According to r2SCAN+U, Li$_2$Zn$_2$Mo$_3$O$_{12}$ (No. 62) has a cell volume V of 934.0 Å³ and a number of atoms in the cell of 76. According to DFT (r2SCAN), BaSr2PbF8 (R-3m) has a cell volume V (hexagonal axes, 36 atoms) of 624.6 Å³. At the DFT (PBE) level, MoOs$_2$Al (No. 225) shows a unit cell volume (Z = 4) of 231.1 Å³ and a volume per atom of 14.45 Å³. According to DFT (PBEsol), LuY (No. 187) has a conventional cell volume of 58.92 Å³ and a number of atoms in the cell of 2. At the DFT (r2SCAN) level, Ta3Ru2Rh (P4/mmm) shows a cell volume V (6 atoms) of 94.74 Å³ and a volume per atom of 15.79 Å³. According to SevenNet-0 (machine-learned potential), Nb$_4$C$_3$N (No. 221) has a unit cell volume (Z = 1) of 90.61 Å³. According to hybrid DFT (HSE06), Mg$_3$CdS$_3$Se (No. 47) has a conventional cell volume of 151.5 Å³ and a number of formula units Z of 1. According to hybrid DFT (HSE06), BeAl$_2$SiN$_4$ (No. 82) has a volume of the conventional unit cell (Z = 2) of 149.0 Å³.